Calculated properties

crystal; symmetry; theory; remark; result
Ca₂ScSe₃; Immm; PET-OMAD-S (machine-learned potential); -; "volume of the conventional unit cell 274.7 Å³; number of formula units Z 2"
Cd₂Al; Immm; OFR2; -; conventional cell volume (6 atoms) 119.8 Å³
Mg₂AgIn; Pmm2; r2SCAN; -; cell volume (4 atoms) 80.68 Å³
ZnAt2; I-42d; PBEsol; -; "volume of the unit cell 466.5 Å³; number of atoms in the cell 12"
Sr₂Nb₂O₅; P2₁; r2SCAN; -; "cell volume 276.8 Å³; number of formula units Z 2"
Sr3Ag3Al2; Pnma; r2SCAN; -; "cell volume 877.8 Å³; number of atoms in the cell 32; volume per atom 27.43 Å³"
Cr₂(OH)₃Cl₃; Fdd2; r²SCAN+U; -; "cell volume V 1233 Å³; number of formula units Z 8"
LaY₂B₆; R3̄m; vdW-DF-C09; -; "volume of the unit cell (hexagonal axes, Z = 3) 339.1 Å³; volume per atom 12.56 Å³"
SiGe; Pmc2₁; GFN1-xTB (tight binding); -; "unit cell volume 277.2 Å³; number of formula units Z 6"
CsRb₂Na₃P₂; R3̄m; PBEsol+D3(BJ); -; "volume of the conventional unit cell (hexagonal axes) 772.6 Å³; number of formula units Z 3"
Cr3GaB4; Pmmm; r2SCAN; -; "conventional cell volume 69.11 Å³; number of atoms in the cell 8"
Ca₄NdO₅; C2/m; r2SCAN; -; conventional cell volume (20 atoms) 285.0 Å³
Hf₂ZrGa₃; Cmmm; HSE06; -; "cell volume (Z = 2) 221.0 Å³; volume per atom 18.41 Å³"
CrRh₃; Pm3̄m; r2SCAN; doubtful; volume of the conventional unit cell (4 atoms) 55.04 Å³
ScRh₃B₂; P6/mmm; HSE06; -; "unit cell volume 74.34 Å³; number of formula units Z 1"
Ru5Co2Ni; R-3m; PBEsol; -; "unit-cell volume (hexagonal axes) 300.6 Å³; number of formula units Z 3; volume per atom 12.53 Å³"
Ba₃Pd₄Bi₄; Immm; r²SCAN+rVV10; -; "unit-cell volume 636.2 Å³; number of atoms in the cell 22"
spinel NiCr₂O₄; Fd3̄m; LDA; -; "unit cell volume 526.4 Å³; number of formula units Z 8"
Cd₅ZnSSe₅; P3m1; r2SCAN; -; "unit-cell volume 327.8 Å³; number of formula units Z 1"
ScHfV₂P₂; I4mm; PBEsol; -; unit cell volume (12 atoms) 176.7 Å³
ordered In₀.₅Ga₀.₅Se; R3m; r²SCAN+D3(BJ); -; volume of the conventional unit cell (hexagonal axes, 12 atoms) 322.2 Å³
Cs6H2ClF3; Cm; SevenNet-0 (machine-learned potential); -; unit cell volume (Z = 2) 816.0 Å³
RbTlBi₂O₄; C2; PBE; -; "unit cell volume (16 atoms) 377.2 Å³; volume per atom 23.57 Å³"
GdBiFe₂O₆; Pmc2₁; r²SCAN+U; -; "unit-cell volume 236.0 Å³; number of atoms in the cell 20"
KNaLiAu3P2; R3m; r2SCAN; -; "unit cell volume (hexagonal axes) 535.9 Å³; number of formula units Z 3; volume per atom 22.33 Å³"
Hf₄CuGe₄; C2/m; r2SCAN; -; "cell volume 312.3 Å³; number of formula units Z 2"
NaInTe₂; I4̄2d; r²SCAN+rVV10; -; "unit cell volume 594.6 Å³; number of atoms in the cell 16; volume per atom 37.16 Å³"
InReS₃; P1̄; r²SCAN+rVV10; -; "unit-cell volume 861.2 Å³; number of atoms in the cell 40"
Y₃Co₂Pt; P4/mmm; r2SCAN; -; cell volume (Z = 1) 120.4 Å³
Sr₂AuGa₃; Pmm2; r2SCAN; -; "unit cell volume 153.6 Å³; number of formula units Z 1"
Ti₂MoNi; Cmmm; HISS; -; unit-cell volume (8 atoms) 115.8 Å³
Ti₃SnN; Pm3̄m; r2SCAN; -; "volume of the conventional unit cell (Z = 1) 74.40 Å³; volume per atom 14.88 Å³"